## tetragonal Pt₄Cu₃Ge in I4/mmm, #139
DFT-r2SCAN results
unit-cell volume: 219.7 Å³
number of formula units Z: 2

## trigonal AuGeP in P3m1, #156
PET-OMat-S (machine-learned potential) results
unit-cell volume (3 atoms): 53.83 Å³

## Ruddlesden–Popper Sr₄Cr₃O₁₀
DFT-r2SCAN results
remark: not the ground state; doubtful: the cell may not be fully relaxed
unit-cell volume: 405.4 Å³
number of formula units Z: 2

## Li4V5O8(AsO4)3 in Pm
DFT-HSE06 results
unit-cell volume: 392.3 Å³
number of atoms in the cell: 32

## monoclinic Ba₃Ag₄Sn₂ in C2/m, #12
DFT-PBEsol results
unit-cell volume (18 atoms): 550.1 Å³
volume per atom: 30.56 Å³

## trigonal SrBi₂O₆ in P3̄1m, #162
DFT-PBEsol results
unit-cell volume (9 atoms): 143.6 Å³

## orthorhombic Ga₂AlN₃ in Cmc2₁, #36
MACE-MPA-0 (machine-learned potential) results
unit-cell volume: 272.6 Å³
number of formula units Z: 4

## CaSrP2Te3Se3 in P1
rev-vdW-DF2 results
unit-cell volume: 307.4 Å³
number of formula units Z: 1